DFT results

With rVV10, we obtain for InBi [P4/nmm] a lowest optical phonon at the zone centre (negative if imaginary) of 36.19 cm⁻¹.
With DFT (PBEsol), we obtain for Ruddlesden-Popper Sr₂MnO₄ ((100) in-plane biaxial strain of -1.2%) (remark: not the ground state) a lowest optical phonon at the zone centre (negative if imaginary) of 130.4 cm⁻¹.